According to r²SCAN+rVV10, the PdGa (100) (P2₁3)/CaMgC₂O₆ (101̄4) (R3̄) interface (remark: this method failed a lab check: work of separation) has a work of separation of 0.54 J/m².
At the r²SCAN+rVV10 level, the RuSe₂ (100) (Pa3̄)/CdS (100) (F4̄3m) interface shows a work of separation of 0.958 J/m², a shortest distance across of 2.64 Å and an interface dipole of 0.487 eV.
At the r²SCAN+rVV10 level, bilayer MnPSe3 (remark: this method failed a lab check: work of separation) shows a work of separation of 0.256 J/m².
At the r²SCAN+rVV10 level, the ThP (100) (Fm3̄m)/CuAlO₂ (011̄2) (R3̄m) interface (remark: this method failed a lab check: work of separation) shows a work of separation of 0.98 J/m².
According to r²SCAN+rVV10, the PbSe (110) (Fm3̄m)/PrAlO₃ (101̄4) (R3̄c) interface has a work of separation of 0.647 J/m², a shortest distance across of 2.46 Å and an interface dipole of -0.475 eV.
According to r²SCAN+rVV10, P4/mmm TiAlN2(001) [rock salt (100)] on P-3m1 Ag2F(10-10) has a work of separation of 2.64 J/m², a shortest distance across of 1.73 Å and a contact potential of -2.39 eV.
At the r²SCAN+rVV10 level, the ScAlN₂ (010) (Pmc2₁) [wurtzite (10-10)]/MnS (100) (Fm3̄m) interface shows a work of separation of 1.58 J/m², a shortest distance across of 2.00 Å and an interface dipole of -1.34 eV.
At the r²SCAN+rVV10 level, the BaCu₂Se₂ (101) (Pnma)/Bi₂GeTe₄ (0001) (R3̄m) interface shows a work of separation of 0.385 J/m², a shortest distance across of 2.68 Å and an interface dipole of 0.119 eV.
According to r²SCAN+rVV10, the PtGe (001) (Pnma)/CoSi₂ (110) (Fm3̄m) interface has a work of separation of 2.32 J/m², a shortest distance across of 2.24 Å and a contact potential of -0.280 eV.
At the r²SCAN+rVV10 level, the Ti₂AlN (0001) (P6₃/mmc)/AlAs (110) (F4̄3m) interface, lattice match 3 (remark: this method failed a lab check: work of separation) shows a work of separation of 2.84 J/m².
At the r²SCAN+rVV10 level, the RbLuO₂ (0001) (R3̄m)/TiO₂ (110) (P4₂/mnm) interface shows a work of separation of 0.582 J/m², a shortest distance across of 3.03 Å and an interface dipole of -3.78 eV.
At the r²SCAN+rVV10 level, P-3m1 MgI2(0001) on C2/c BiVO4(010) shows a work of separation of 0.253 J/m², a shortest distance across of 3.26 Å and an interface dipole of -0.288 eV.
According to r²SCAN+rVV10, the AlGaAs₂ (100) (P4̄m2) [zincblende (110)]/InSe (0001) (P6₃/mmc) interface has a work of separation of 0.195 J/m², a shortest distance across of 3.44 Å and an interface dipole of 0.00135 eV.
At the r²SCAN+rVV10 level, a film of Mg (0001) on Si-ended Ti₃SiC₂ (0001) shows a work of separation of 1.95 J/m², a work of adhesion (at most twice the metal's surface energy) of 1.33 J/m², a contact angle of 0 degrees and a spacing of 2.19 Å.
At the r²SCAN+rVV10 level, the Cr₃C (010) (Pnma)/TaRu (101) (P4/mmm) interface shows a work of separation of 5.46 J/m², a shortest distance across of 2.31 Å and a contact potential of -0.290 eV.
At the r²SCAN+rVV10 level, F-43m AlAs(110) on Cmc21 ZrGeTe4(010), fit 2 shows a work of separation of 0.169 J/m², a shortest distance across of 2.81 Å and an interface dipole of 0.181 eV.
According to r²SCAN+rVV10, the Zn₃P₂ (101) (P4₂/nmc)/Bi₂Te₃ (0001) (R3̄m) interface has a work of separation of 0.43 J/m² and a shortest distance across of 2.74 Å.
At the r²SCAN+rVV10 level, the TaB₂ (101̄1) (P6/mmm)/TiSi₂ (010) (Fddd) interface shows a work of separation of 2.71 J/m², a shortest distance across of 2.06 Å and a contact potential of 0.15 eV.
At the r²SCAN+rVV10 level, the Ni₃P (100) (I4̄)/CuTe (001) (Pmmn) interface shows a work of separation of 1.28 J/m², a shortest distance across of 2.38 Å and a contact potential of 0.08 eV.
At the r²SCAN+rVV10 level, the Pd₁₃Te₃ (100) (Fd3̄m)/MgO (100) (Fm3̄m) interface (remark: this method failed a lab check: work of separation) shows a work of separation of 0.867 J/m².
According to r²SCAN+rVV10, the Ti₂GaN (0001) (P6₃/mmc)/YGe (010) (Cmcm) interface has a work of separation of 3.49 J/m², a shortest distance across of 2.52 Å and a contact potential of 0.43 eV.
At the r²SCAN+rVV10 level, I4/m Ti4O5(101) on I4/mmm Ba4Sb2O(101) (remark: this method failed a lab check: work of separation) shows a work of separation of 1.56 J/m².
According to r²SCAN+rVV10, the Mg (0001) (P6₃/mmc)/PdGa (100) (P2₁3) interface has a work of separation of 1.88 J/m², a shortest distance across of 2.52 Å and a contact potential of -0.704 eV.
At the r²SCAN+rVV10 level, the SrHfO₃ (010) (Pnma)/SnO (001) (P4/nmm) interface shows a work of separation of 0.419 J/m², a shortest distance across of 3.19 Å and an interface dipole of 0.0419 eV.
At the r²SCAN+rVV10 level, the CdSe (110) (F4̄3m)/MoSe₂ (0001) (P6₃/mmc) interface, lattice match 2 shows a work of separation of 0.232 J/m², a shortest distance across of 3.34 Å and an interface dipole of 0.0748 eV.
According to r²SCAN+rVV10, the MoS₂ (0001) (R3m)/ZnSnF₆ (011̄2) (R3̄) interface has a work of separation of 0.19 J/m², a shortest distance across of 2.92 Å and an interface dipole of -0.18 eV.
According to r²SCAN+rVV10, the Fe (110) (Im3̄m)/MgO (100) (Fm3̄m) interface, lattice match 2 (remark: this method failed a lab check: work of separation) has a work of separation of 0.929 J/m².
According to r²SCAN+rVV10, the CuAl₂ (101) (I4/mcm)/SnS (100) (Pnma) interface (remark: this method failed a lab check: work of separation) has a work of separation of 0.71 J/m².
At the r²SCAN+rVV10 level, the CoSi₂ (111) (Fm3̄m)/In₂Ge₂O₇ (010) (C2/m) interface (remark: this method failed a lab check: work of separation) shows a work of separation of 1.85 J/m².
According to r²SCAN+rVV10, the CdO (100) (Fm3̄m)/InGaO₃ (101̄2) (P6₃/mmc) interface has a work of separation of 1.51 J/m², a shortest distance across of 2.13 Å and an interface dipole of -2.73 eV.
According to r²SCAN+rVV10, two-layer Nb₂AgTe₄ (remark: this method failed a lab check: work of separation) has a work of separation of 0.459 J/m².
At the r²SCAN+rVV10 level, the LiPb (112̄0) (R3̄m)/WC (112̄0) (P6̄m2) interface shows a work of separation of 2.37 J/m², a shortest distance across of 2.07 Å and a contact potential of -0.988 eV.